{"compound": "SnS₂ (tin(IV) sulfide)", "space_group": "R3̄m, no. 166", "system": "T = 600 K", "method": "r2SCAN+rVV10", "lattice thermal conductivity along the a axis within a single 100 nm grain [W m⁻¹ K⁻¹]": 5.3, "single-grain lattice thermal conductivity κl (b axis, 100 nm grain) [W m⁻¹ K⁻¹]": 5.3, "single-grain lattice thermal conductivity κl (c axis, 100 nm grain) [W m⁻¹ K⁻¹]": 0.61}